Computed values

Calculations on W$_{2}$TaN$_{3}$ [Cm, No. 8] with PET-MAD-S 1.6 (machine-learned potential) yield a lowest zone-centre optic mode frequency (negative when imaginary) of 126.0 cm⁻¹.
Calculations on Ni4As3SeS4 [R3] with r2SCAN yield a 15 component of the elastic stiffness tensor in Voigt notation of -0.5 GPa.
With r²SCAN + spin-orbit coupling, we obtain for electrons in Th2N2S [P-3m1] a highest power factor normalised by the relaxation time at 300 K with a Seebeck coefficient of magnitude no less than 100 microvolts per K of 3.4 ×10¹⁰ W/(m K² s) and a highest power factor normalised by the relaxation time at 600 K with a Seebeck coefficient of magnitude no less than 100 microvolts per K of 12 ×10¹⁰ W/(m K² s).
Calculations on a Co$_{Cu}$ center in Cu$_{4}$CsS$_{3}$ [P4/mmm, No. 123] (1/16 substitution) with r2SCAN yield a density of electronic states g(E) within roughly 0.4 eV on either side of the Fermi level of 0.491 states/eV per atom, a spin polarization around the Fermi energy of 4.15 %, a M$_{tot}$ per cell of 2.177 μB and a largest atomic spin magnetic moment of 2.155 μB.
Calculations on B2 AlPd with r2SCAN yield an imaginary dielectric function ε$_{2}$ (interband only) at 3 eV of 9.0 and an imaginary dielectric function ε$_{2}$ (interband only) at 5 eV of 5.1.
Calculations on a Cl$_{O}$ center in ZnO [P6$_{3}$mc, No. 186] (2b site (1/3, 2/3, 0.29)) with r²SCAN with HSE06 band edges (remark: further charges may be stable) yield an E(+/0) - E$_{VBM}$ of 2.41 eV and an E$_{CBM}$ - E(+/0) of 0.03 eV.
With HSE06 + spin-orbit coupling, we obtain for conduction-band electrons in SnMg$_{2}$O$_{4}$ [Pbam, No. 55] a 300 K Seebeck coefficient when doped to 1e+18 carriers per cubic centimeter of -351 uV/K, a 300 K Seebeck coefficient when doped to 1e+19 carriers per cubic centimeter of -166 uV/K and a 300 K Seebeck coefficient when doped to 1e+20 carriers per cubic centimeter of -46 uV/K.
Calculations on Hf2CuAl [Amm2] with r2SCAN yield an imaginary dielectric function ε$_{2}$ (interband only) at 3 eV of 9.0 and an imaginary dielectric function ε$_{2}$ (interband only) at 5 eV of 9.5.
Calculations on chalcopyrite MgSiAs2 [I-42d] with r²SCAN + spin-orbit coupling yield an undoped electrical conductivity over relaxation time along the a axis at 900 K of 0.00046 ×10¹⁸ per Ω m s and a conductivity-to-relaxation-time ratio (undoped, c direction, 900 K) of 0.00046 ×10¹⁸ per Ω m s.
Calculations on PdCo$_{3}$ [Imm2, No. 44] with LDA yield a density of electronic states g(E) within roughly 0.2 eV on either side of the Fermi level of 0.910 states/eV per atom, a mean Fermi velocity ⟨v$_{F}$⟩ of 3.337 10⁵ m/s, a spin polarization around the Fermi energy of -67.62 % and a largest atomic spin magnetic moment of 1.720 μB.
With perturbation theory (r²SCAN), we obtain for AlMg$_{2}$AgTe$_{4}$ [I$\bar{4}$2m, No. 121] an electronic relative permittivity ε$_{el}$ provided to AMSET of 6.1.
Calculations on Ba2PtAg3 [Fmmm] with r2SCAN yield a Bader volume averaged over Ba sites of 27.6 Å3, a Bader volume averaged over Pt sites of 32.5 Å3 and a Bader volume averaged over Ag sites of 27.5 Å3.